Computed values

We ran LDA on ZrPtCuAl (F-43m) and found that its calculated E_gap is 0.00 eV.
We ran r²SCAN+U+rVV10 on K2VI4Br2 (C2/m) and found that its principal EFG component V_zz at the K site is -0.31 ×10²¹ V/m², its (V_xx − V_yy)/V_zz at the K site is 0.90, its magnitude of the K quadrupole coupling constant is 0.453 MHz, its frequency of the uppermost K NQR line is 0.255 MHz, its principal EFG component V_zz at the V site is 4.48 ×10²¹ V/m² and its (V_xx − V_yy)/V_zz at the V site is 0.02.